First-principles data

| compound | space group | case | functional | electronic heat capacity coefficient [mJ/(mol K²)] |
|---|---|---|---|---|
| h-ZrRuP | P-62m | - | PBEsol+DMFT | 6.237 |
| Co2NiIn3 | I4/mmm, tetragonal | I4/mmm order with 67% unlike pairs | PBEsol+DMFT | 24.120 |
| ordered Ta1.5Nb1.5Pt | Pmm2, orthorhombic | - | PBEsol+DMFT | 12.796 |
| Sc2Co4BCSi2 | Amm2 | - | PBEsol+DMFT | 12.74 |
| HfCo2Ga5 | I4/mmm, tetragonal | - | PBEsol+DMFT | 14.328 |
| Ti6In2O | P-3m1, trigonal | started as P-3m1 | PBEsol+DMFT | 31.887 |
| Cr7Ir | P4/mmm | on the lattice of Co7Ir | PBEsol+DMFT | 29.136 |
| MnFe3Al2 | Cmmm, orthorhombic | at 2 GPa | PBEsol+DMFT | 71.64 |
| YV2Al4 | I4/mmm | (101) surface, 12.3 Å film | PBEsol+DMFT | 32.676 |
| RuNi3 | Pm-3m | - | PBEsol+DMFT | 26.000 |
| Ge3Nb3N4O6 | Amm2 | - | PBEsol+DMFT | 8.16 |
| GdPd2Si | Pnma, orthorhombic | (100)-oriented surface, 3.7 Å film | PBEsol+DMFT | 5.956 |
| Cr4Rh4Ni5 | I4/m | - | PBEsol+DMFT | 49.66 |
| Ti4AuIn3 | P4/mmm, tetragonal | - | PBEsol+DMFT | 24.856 |
| NbV2Ge | Ama2, orthorhombic | - | PBEsol+DMFT | 18.988 |
| CoPt3 | Pm-3m, cubic | +1.5% uniaxial strain along [110] | PBEsol+DMFT | 87.48 |